Calculated properties

At the DFT (r2SCAN) level, the (001) facet of InSc$_2$N in Cmcm, No. 63 (4.5 Å slab) shows a mean nearest-neighbor separation of 2.388 Å, a film thickness (nucleus to nucleus) of 2.743 Å and a smallest interatomic separation of 2.151 Å.
According to rVV10, C10H24P2O4 in C2/m (-1% uniaxial strain along [001]) has a largest O–ligand distance in the first coordination shell of 1.269 Å and an average transverse strain of 0.478 %.